At the r2SCAN+U+rVV10 level, TlCuHgCl5 (thallium copper mercury chloride) (No. 15) shows a net moment per formula unit of 0.00 μB.
At the r2SCAN+rVV10 level, 1T-NbS2 shows a net moment per formula unit of 0.00 μB.
According to r2SCAN meta-GGA, AgRhS2 (silver rhodium sulfide) (No. 166) has a net moment per formula unit of 0.00 μB.
According to DFT (PBE), SrFe2Bi2 (I4/mmm) (remark: another spin order may be lower) has a net moment per formula unit of 4.94 μB.
At the optB86b-vdW level, NaBiO2 (sodium bismuth oxide) (No. 43) shows a net moment per formula unit of 0.00 μB.
According to r2SCAN meta-GGA, Heusler Cu2TiIn (Fm-3m) has a net moment per formula unit of 0.00 μB.
At the DFT-LDA level, TaMnB4 (tantalum manganese boride) (No. 47) shows a net moment per formula unit of 0.00 μB.
According to AM05, LaMn2GeSi (I4mm) (remark: other calculations of this phase find no net moment) has a net moment per formula unit of 3.51 μB.